Calculated properties

crystal  space group  system  method  remark  result
TiRh5Al4  P4/mmm, No. 123  -  DFT-r2SCAN  -  Ti 3d orbital occupancy per atom 2.7; mean energy of the filled titanium 3d states measured from the Fermi level -2.43 eV; Rh 4d orbital occupancy per atom 8.5; mean energy of the filled rhodium 4d states measured from the Fermi level -3.34 eV; Al 3p orbital occupancy per atom 2.1; mean energy of the filled aluminum 3p states measured from the Fermi level -4.58 eV
InSe3  P1, No. 1  -  r2SCAN and r2SCAN+rVV10  -  εs 14
Bi2WO4(TeO3)2  C2/c  N on O's site, site 8f at 0.22 -0.0 0.45, in the growth that favours it most  r2SCAN+rVV10 with HSE06 band edges  -  formation energy at the VBM for charge state +3 0.61 eV; formation energy at the VBM for charge state +2 1.07 eV; formation energy at the VBM for charge state 0 3.91 eV; formation energy at the VBM for charge state -1 5.04 eV
Nb5WC3N3  P3m1, No. 156  -  DFT (LDA)  -  V/N 10 Å^3/atom
YOs2Si2  I4/mmm, No. 139  -  DFT-r2SCAN  -  frequency of the highest phonon mode 418 cm⁻¹; DOS-weighted average phonon frequency ωav 231 cm⁻¹; Debye temp. (from avg. phonon frequency) 442 K; max. phononic bandgap width 155 cm⁻¹; energy of zero-point lattice vibrations 42.9 meV atom⁻¹; cv at 298 K 0.209 J/(g K)
zinc monoantimonide (001) covered by lead selenide (111)  -  -  r2SCAN+rVV10  -  interfacial work of separation 0.27 J/m2; minimum atom–atom distance between film and substrate 3.18 Å; interfacial dipole energy -0.14 eV
(11-20)-oriented NbCrGaC surface  P63mc, No. 186  slab thickness = 6.0 Å  DFT-r2SCAN  -  computed E_gap 0.0 eV
nickel disilicide  Cmce, No. 64  -  DFT-r2SCAN  -  rate of change of the top mode's frequency with pressure 4.0 cm-1/GPa; Gruneisen parameter of the highest phonon mode 1.56; min. Grüneisen γ (modes ≥ 50 cm-1) 1.0; volumetric elastic modulus 163 GPa
In3Te2  R-3m  -  DFT-r2SCAN  -  crystallographic density Dx 6.40 g/cm^3; decomposition energy (negative if stable) 37 meV atom⁻¹; cohesive energy of the solid 2.69 eV atom⁻¹; total density of states (TDOS) at EF 0.34 per eV per atom
AgAuTe2Se2  P2/c, No. 13  -  r2SCAN+rVV10  -  principal EFG component Vzz at the Ag site -7.28 ×10²¹ V/m²; EFG asymmetry parameter η at the Ag site 0.15; principal EFG component Vzz at the Te site -54.7 ×10²¹ V/m²; EFG asymmetry parameter η at the Te site 0.91; principal EFG component Vzz at the Se site -32.6 ×10²¹ V/m²; EFG asymmetry parameter η at the Se site 0.93
SmMoO4F  P21/c  -  DFT-HSE06  4f levels left out  computed E_gap 5.3 eV
Ni5Cu  P4/mmm, No. 123  -  DFT-HSE06  -  ΔHf 0.0 eV atom⁻¹